Task: estimate the r2SCAN+U+rVV10 result for NiMn2Cl6 in C2/m.
Answer: hole density of states mass 7.3 m_e, effective density of valence states at 300 K 4.9e+20 per cm³ and distance to the next valence band of its spin 0.00 eV

Q: What does r2SCAN+rVV10 give for BiI2Cl in C2/m?
A: The hole density of states mass is 1.5 m_e, the effective density of valence states at 300 K is 4.7e+19 per cm³ and the distance to the next valence band is 0.30 eV.

Task: estimate the r2SCAN+U+rVV10 result for LiMnInCl4 in P21/m.
Answer: hole density of states mass 4.8 m_e, effective density of valence states at 300 K 2.6e+20 per cm³ and distance to the next valence band of its spin 0.00 eV

Q: What does r2SCAN+rVV10 give for TlOBr in Pmmn?
A: The hole density of states mass is 4.9 m_e, the effective density of valence states at 300 K is 2.7e+20 per cm³ and the distance to the next valence band is 0.00 eV.

Task: estimate the r2SCAN+rVV10 result for UIrS4 in P2/m.
Answer: hole density of states mass 14 m_e, effective density of valence states at 300 K 1.3e+21 per cm³ and distance to the next valence band of its spin 0.19 eV

Q: What does r2SCAN+U+rVV10 give for Cu3NiBr8 in C2/m?
A: The hole density of states mass is 3.9 m_e, the effective density of valence states at 300 K is 1.9e+20 per cm³ and the distance to the next valence band of its spin is 0.07 eV.

Q: What does r2SCAN+U+rVV10 give for MoOF3 (molybdenum oxytrifluoride) in Cm?
A: The hole density of states mass is 14 m_e, the effective density of valence states at 300 K is 1.3e+21 per cm³ and the distance to the next valence band of its spin is 0.68 eV.

Q: What does r2SCAN+rVV10 give for C12H13O9Rb in P-1?
A: The hole density of states mass is 11 m_e, the effective density of valence states at 300 K is 9.3e+20 per cm³ and the distance to the next valence band is 0.09 eV.

Q: What does r2SCAN+rVV10 give for C2H12ClNNa2O8P2 in P21/m?
A: The hole density of states mass is 12 m_e, the effective density of valence states at 300 K is 1e+21 per cm³ and the distance to the next valence band is 0.00 eV.

Q: What does hybrid DFT (HSE06) give for tetragonal perovskite strontium chromite?
A: The hole density of states mass is 4.3 m_e and the effective density of valence states at 300 K is 2.3e+20 per cm³.

Task: estimate the r2SCAN+rVV10 result for VS2I2 in P-1.
Answer: hole density of states mass 6.3 m_e, effective density of valence states at 300 K 4e+20 per cm³ and distance to the next valence band of its spin 0.05 eV

Task: estimate the r2SCAN+rVV10 result for RbP15 in P-1.
Answer: hole density of states mass 4.8 m_e, effective density of valence states at 300 K 2.7e+20 per cm³ and distance to the next valence band 0.07 eV